First-principles data

ZrRhPdCu (space group Pmmm) by r²SCAN => distance to the convex hull 3 meV per atom, E_coh per atom 5.44 eV/atom, density of states at the Fermi level 0.18 per eV per atom, bare electronic specific heat coefficient γ 1.72 mJ/(mol K²), theoretical density 10.04 g cm⁻³
Ca2MnIr3Si4 (space group P-4m2) by r²SCAN => distance to the convex hull 76 meV per atom, E_coh per atom 5.56 eV/atom, density of states at the Fermi level 0.50 per eV per atom, bare electronic specific heat coefficient γ 11.8 mJ/(mol K²), theoretical density 8.15 g cm⁻³, E_form (SOC) -0.813 eV/atom
Hg2Cr2TaS6 (space group C2/m) by r²SCAN+rVV10 => distance to the convex hull 112 meV per atom, E_coh per atom 4.03 eV/atom, density of states at the Fermi level 0.38 per eV per atom, bare electronic specific heat coefficient γ 9.8 mJ/(mol K²), theoretical density 5.94 g cm⁻³, E_form (SOC) -0.759 eV/atom
Hf4Cu2Zn5 (space group P2/m) by r²SCAN => distance to the convex hull 121 meV per atom, E_coh per atom 3.83 eV/atom, density of states at the Fermi level 0.64 per eV per atom, bare electronic specific heat coefficient γ 16.6 mJ/(mol K²), theoretical density 10.49 g cm⁻³, E_form (SOC) -0.143 eV/atom
Y2PtZn (space group P21/m) by r²SCAN => distance to the convex hull 0.0 meV per atom, E_coh per atom 4.73 eV/atom, density of states at the Fermi level 0.74 per eV per atom, bare electronic specific heat coefficient γ 7.04 mJ/(mol K²), theoretical density 8.04 g cm⁻³, E_form (SOC) -0.879 eV/atom
YScPd4Sn2 (space group R-3m) by r²SCAN => distance to the convex hull 14 meV per atom, E_coh per atom 4.77 eV/atom, density of states at the Fermi level 0.46 per eV per atom, bare electronic specific heat coefficient γ 8.80 mJ/(mol K²), theoretical density 8.95 g cm⁻³, E_form (SOC) -0.881 eV/atom
C15 CaPd2 (space group Fd-3m) by r²SCAN => distance to the convex hull 0.0 meV per atom, E_coh per atom 4.14 eV/atom, density of states at the Fermi level 0.55 per eV per atom, bare electronic specific heat coefficient γ 3.90 mJ/(mol K²), theoretical density 7.45 g cm⁻³
CePd3In2 (space group Pnma) by r²SCAN => distance to the convex hull 0.0 meV per atom, E_coh per atom 4.28 eV/atom, density of states at the Fermi level 0.44 per eV per atom, bare electronic specific heat coefficient γ 6.24 mJ/(mol K²), theoretical density 9.63 g cm⁻³
La2MgNi2 (space group P4/mbm) by r²SCAN => distance to the convex hull 0.0 meV per atom, E_coh per atom 4.02 eV/atom, density of states at the Fermi level 0.71 per eV per atom, bare electronic specific heat coefficient γ 8.35 mJ/(mol K²), theoretical density 6.15 g cm⁻³
Tl3RhCl7 (space group Cm) by r²SCAN+rVV10 => distance to the convex hull 100 meV per atom, E_coh per atom 3.01 eV/atom, density of states at the Fermi level 0.65 per eV per atom, bare electronic specific heat coefficient γ 16.7 mJ/(mol K²), theoretical density 5.45 g cm⁻³, E_form (SOC) -0.956 eV/atom
YMgPtCu (space group F-43m) by r²SCAN => distance to the convex hull 116 meV per atom, E_coh per atom 4.50 eV/atom, density of states at the Fermi level 0.58 per eV per atom, bare electronic specific heat coefficient γ 5.52 mJ/(mol K²), theoretical density 8.37 g cm⁻³, E_form (SOC) -0.634 eV/atom
LaNiAlN (space group P4/nmm) by r²SCAN => distance to the convex hull 108 meV per atom, E_coh per atom 5.24 eV/atom, density of states at the Fermi level 0.37 per eV per atom, bare electronic specific heat coefficient γ 3.52 mJ/(mol K²), theoretical density 6.15 g cm⁻³